Simulation summary

With HSE06, we obtain for orthorhombic BaPbHf₂O₆ in Imm2, #44 a cell volume (Z = 2) of 285.5 Å³ and a volume per atom of 14.27 Å³.